1. Zr6Si2BC (space group C2/m), 1 + 1 superlattice: PBEsol formation energy -0.77 eV per atom
2. LaMg10Pd2 (space group Fmmm): r2SCAN formation energy -0.28 eV per atom
3. Ge6 Pb1 Si5 (space group P3m1): LDA (remark: doubtful: it includes the strain energy of another functional's geometry) formation energy 0.12 eV per atom
4. As1 Co6 Mg1 P3 (space group P6̄m2): r2SCAN formation energy -0.41 eV per atom
5. Sc4MgRh (space group F-43m): r2SCAN formation energy -0.37 eV per atom
6. Ca2 Ir2 Mn1 (space group C2/c): r2SCAN formation energy -0.44 eV per atom
7. As2 Mn2 Na2 O1 (space group I4/mmm): r2SCAN formation energy -0.93 eV per atom
8. Ca2 Cu1 Ga1 (space group Fm3̄m): vdW-DF3-opt1 formation energy -0.28 eV per atom